Simulation summary

At the DFT (r2SCAN) level, Ti5C4H (I4/m) shows a cell volume per atom of 10 A^3/atom.
At the DFT (r2SCAN) level, intermetallic BaSr6Mg6 (No. 71) shows a ρ × λ (worst axis) of 25.4 ×10⁻¹⁶ Ω m².
At the r2SCAN+rVV10 level, UOBr (R-3m) shows a distance between the nearest uranium and oxygen atoms of 2.32 Å and a distance between the nearest uranium and bromine atoms of 3.04 Å.
According to r2SCAN+rVV10, C11H14O5 (No. 4) has a calculated band gap E_g of 3.8 eV.
At the DFT (r2SCAN) level, a (001)-oriented surface of intermetallic La2Ni2Al (No. 15) (terminated by a half-occupied layer of Al, with La beneath) shows an outward shift δz of outer Al atoms with respect to mid-slab of -0.24 Å.
According to r2SCAN+U, the barium zinc molybdenum fluoride BaZnMoF7 (No. 14) has a 44 component of the elastic stiffness tensor in Voigt notation of 25.5 GPa, a 55 component of the elastic stiffness tensor in Voigt notation of 24.6 GPa, a 66 component of the elastic stiffness tensor in Voigt notation of 29.7 GPa, a 15 component of the elastic stiffness tensor in Voigt notation of 1.7 GPa, a 25 component of the elastic stiffness tensor in Voigt notation of -6.3 GPa and a 35 component of the elastic stiffness tensor in Voigt notation of 6.2 GPa.
According to DFT (r2SCAN), Cu2ZrSeS2 (No. 12) has an energy separation ΔE to the next valence band of 0.17 eV.
According to hybrid DFT (HSE06), substitutional Al on the Ge site (Al_{Ge}) in Be2Ge2As3P (No. 5) has a (-1/0) CTL above the VBM of 0.04 eV and a (-1/0) CTL below the CBM of 1.29 eV.
At the r2SCAN+rVV10 level, the sodium protactinium tin selenide Na2PaSnSe4 (No. 10) shows a cohesive energy (E_coh) of 4.19 eV atom⁻¹, a ρ_calc of 5.60 g/cm³ and a DFT+SOC formation energy of -1.260 eV atom⁻¹.
At the DFT (r2SCAN) level, intermetallic HfCuSn (No. 186) shows a phonon energy at 50% accumulation of the 77 K electrical resistivity of 11 meV.
At the DFT (r2SCAN) level, the calcium palladium zinc germanide Ca2Pd4ZnGe3 (No. 115) shows an average QTAIM atomic volume of Ca of 13.9 Å3, an average QTAIM atomic volume of Pd of 21.8 Å3, an average QTAIM atomic volume of Zn of 15.1 Å3 and an average QTAIM atomic volume of Ge of 18.9 Å3.
According to r2SCAN+SOC, conduction electrons in CuPt-ordered GaAs0.5P0.5 (No. 160) has a S (300 K, doping 1e+18 cm⁻³) of -359 μV/K, a S (300 K, doping 1e+19 cm⁻³) of -218 μV/K, a S (300 K, doping 1e+20 cm⁻³) of -109 μV/K and a S (300 K, doping 1e+21 cm⁻³) of -49 μV/K.
At the r2SCAN+rVV10 level, a (001)-oriented surface of thallium hafnium selenide Tl2HfSe3 (No. 11) shows a surface ionization potential of 4.3 eV.
At the DFT (r2SCAN) level, intermetallic Sr3LaPd8 (No. 160) shows a formation enthalpy of -0.7 eV atom⁻¹.
At the DFT-PBEsol level, Mn3N2 (I4/mmm) (-3% uniaxial strain along [001]) (remark: not the ground state; doubtful) shows a strain energy of 12.18 meV atom⁻¹.
At the DFT (r2SCAN) level, the scandium iridium phosphide ScIr5P (No. 123) shows a Sc-3d N(E_F) per eV per Sc atom of 0.28, an Ir-5d N(E_F) per eV per Ir atom of 0.75 and a P-3p N(E_F) per eV per P atom of 0.14.